Compound, Symmetry, Functional, Volume of the unit cell [Å³], Number of formula units Z
TiZr2C3, I4/mmm, MS0, 146.3, 2
GeAs, I4mm, PET-OMat-S (machine-learned potential), 84.89, 2